Q: What does r²SCAN+rVV10 give for hexagonal cesium calcium sulfide (Cs$_6$CaS$_4$) (P6$_3$mc) (temperature: 300 K)?
A: The wavenumber below which vibrational modes carry 50% of the heat current is 16 cm^-1 and the wavenumber below which vibrational modes carry 90% of the heat current is 46 cm^-1.

Task: estimate the strained cells' stresses (r²SCAN) result for Li2PbSiS4 (I-42m).
Answer: AMSET input longitudinal modulus 75 GPa